DFT results

| compound | space group | method | mean Bader charge (Cs) [e] | mean Bader charge (Zn) [e] | mean Bader charge (U) [e] | mean Bader charge (S) [e] |
|---|---|---|---|---|---|---|
| orthorhombic CsZnUS3 | Cmcm | r2SCAN+rVV10 | 0.82 | 0.85 | 1.91 | -1.19 |